DFT results

* BaCr2O4 (space group Pmmn): r2SCAN+U mean vibrational wavenumber of the Ba sublattice 106 cm⁻¹, mean vibrational wavenumber of the Cr sublattice 313 cm⁻¹, mean vibrational wavenumber of the O sublattice 448 cm⁻¹
* HfIr3 (space group Pm-3m): r²SCAN mean vibrational wavenumber of the Hf sublattice 141 cm⁻¹, mean vibrational wavenumber of the Ir sublattice 138 cm⁻¹
* Ca(OH)2 (space group C2/c): r²SCAN mean vibrational wavenumber of the Ca sublattice 215 cm⁻¹, mean vibrational wavenumber of the O sublattice 349 cm⁻¹, mean vibrational wavenumber of the H sublattice 1609 cm⁻¹
* AgVO3 (space group P2_1/m): r²SCAN mean vibrational wavenumber of the Ag sublattice 87 cm⁻¹, mean vibrational wavenumber of the V sublattice 382 cm⁻¹, mean vibrational wavenumber of the O sublattice 416 cm⁻¹
* Ba2NiO4 (space group I4/mmm): r2SCAN+U DOS-weighted average phonon frequency ω_av 244 cm⁻¹, Debye temperature θ_D from the average phonon frequency 468 K, maximum phonon gap 14 cm⁻¹, zero-point vibrational energy 45.4 meV/atom, specific heat at constant volume at 298 K 0.385 J/(g K)
* BaTbAgTe3 (space group Cmcm): r2SCAN+rVV10 mean vibrational wavenumber of the Ag sublattice 84 cm⁻¹, mean vibrational wavenumber of the Ba sublattice 75 cm⁻¹, mean vibrational wavenumber of the Tb sublattice 90 cm⁻¹, mean vibrational wavenumber of the Te sublattice 100 cm⁻¹
* 6H-Ba3SrTa2O9: r²SCAN mean vibrational wavenumber of the Ba sublattice 91 cm⁻¹, mean vibrational wavenumber of the Sr sublattice 164 cm⁻¹, mean vibrational wavenumber of the Ta sublattice 178 cm⁻¹, mean vibrational wavenumber of the O sublattice 390 cm⁻¹
* Sr6Bi3O2 (space group I4/mmm): r2SCAN+rVV10 mean vibrational wavenumber of the Sr sublattice 113 cm⁻¹, mean vibrational wavenumber of the Bi sublattice 68 cm⁻¹, mean vibrational wavenumber of the O sublattice 287 cm⁻¹
* Sr10MgRu4O20 (space group I4/m): r²SCAN mean vibrational wavenumber of the Sr sublattice 136 cm⁻¹, mean vibrational wavenumber of the Mg sublattice 359 cm⁻¹, mean vibrational wavenumber of the Ru sublattice 270 cm⁻¹, mean vibrational wavenumber of the O sublattice 383 cm⁻¹
* CsPr2Ag3Te5 (space group Cmcm): r2SCAN+rVV10 mean vibrational wavenumber of the Cs sublattice 60 cm⁻¹, mean vibrational wavenumber of the Ag sublattice 74 cm⁻¹, mean vibrational wavenumber of the Pr sublattice 96 cm⁻¹, mean vibrational wavenumber of the Te sublattice 101 cm⁻¹
* Rb3CrCl6 (space group R-3c): r2SCAN+U+rVV10 mean vibrational wavenumber of the Rb sublattice 76 cm⁻¹, mean vibrational wavenumber of the Cr sublattice 242 cm⁻¹, mean vibrational wavenumber of the Cl sublattice 163 cm⁻¹
* CdC4N2H4Cl2 (space group C2/m): r2SCAN+rVV10 mean vibrational wavenumber of the Cd sublattice 109 cm⁻¹, mean vibrational wavenumber of the C sublattice 853 cm⁻¹, mean vibrational wavenumber of the N sublattice 714 cm⁻¹, mean vibrational wavenumber of the H sublattice 1678 cm⁻¹, mean vibrational wavenumber of the Cl sublattice 155 cm⁻¹
* Na5TlF8 (space group I-4): r²SCAN mean vibrational wavenumber of the Na sublattice 194 cm⁻¹, mean vibrational wavenumber of the Tl sublattice 118 cm⁻¹, mean vibrational wavenumber of the F sublattice 253 cm⁻¹
* Ba2ZnSbP (space group P2_1/m): r2SCAN+rVV10 mean vibrational wavenumber of the Ba sublattice 80 cm⁻¹, mean vibrational wavenumber of the Zn sublattice 136 cm⁻¹, mean vibrational wavenumber of the Sb sublattice 91 cm⁻¹, mean vibrational wavenumber of the P sublattice 229 cm⁻¹
* Ba2SiTe4 (space group P2_1/m): r2SCAN+rVV10 mean vibrational wavenumber of the Ba sublattice 71 cm⁻¹, mean vibrational wavenumber of the Si sublattice 324 cm⁻¹, mean vibrational wavenumber of the Te sublattice 87 cm⁻¹
* KAgF3 (space group Pnma): r²SCAN DOS-weighted average phonon frequency ω_av 186 cm⁻¹, Debye temperature θ_D from the average phonon frequency 357 K, maximum phonon gap 7 cm⁻¹, zero-point vibrational energy 34.6 meV/atom, specific heat at constant volume at 298 K 0.562 J/(g K)
* RbLiMoO4 (space group Cc): r²SCAN mean vibrational wavenumber of the Rb sublattice 73 cm⁻¹, mean vibrational wavenumber of the Li sublattice 437 cm⁻¹, mean vibrational wavenumber of the Mo sublattice 290 cm⁻¹, mean vibrational wavenumber of the O sublattice 418 cm⁻¹
* Sc2SiS (space group R-3m): r²SCAN mean vibrational wavenumber of the Sc sublattice 202 cm⁻¹, mean vibrational wavenumber of the Si sublattice 289 cm⁻¹, mean vibrational wavenumber of the S sublattice 243 cm⁻¹
* spinel CuCr2Te4: r2SCAN+rVV10 mean vibrational wavenumber of the Cu sublattice 145 cm⁻¹, mean vibrational wavenumber of the Cr sublattice 203 cm⁻¹, mean vibrational wavenumber of the Te sublattice 115 cm⁻¹
* Ba(OH)2·3H2O (space group Pnma): r2SCAN+rVV10 mean vibrational wavenumber of the Ba sublattice 96 cm⁻¹, mean vibrational wavenumber of the O sublattice 357 cm⁻¹, mean vibrational wavenumber of the H sublattice 1649 cm⁻¹
* BaBr2F8 (space group I-4): r²SCAN mean vibrational wavenumber of the Ba sublattice 85 cm⁻¹, mean vibrational wavenumber of the Br sublattice 217 cm⁻¹, mean vibrational wavenumber of the F sublattice 242 cm⁻¹
* Li3AlBi2 (space group Ibam): r²SCAN DOS-weighted average phonon frequency ω_av 173 cm⁻¹, Debye temperature θ_D from the average phonon frequency 331 K, maximum phonon gap 76 cm⁻¹, zero-point vibrational energy 32.1 meV/atom, specific heat at constant volume at 298 K 0.298 J/(g K)
* Cu2MnGeTe4 (space group I-42m): r2SCAN+rVV10 mean vibrational wavenumber of the Cu sublattice 130 cm⁻¹, mean vibrational wavenumber of the Mn sublattice 154 cm⁻¹, mean vibrational wavenumber of the Ge sublattice 174 cm⁻¹, mean vibrational wavenumber of the Te sublattice 114 cm⁻¹
* BaZnAsF (space group P4/nmm): r²SCAN mean vibrational wavenumber of the Ba sublattice 99 cm⁻¹, mean vibrational wavenumber of the Zn sublattice 123 cm⁻¹, mean vibrational wavenumber of the As sublattice 145 cm⁻¹, mean vibrational wavenumber of the F sublattice 230 cm⁻¹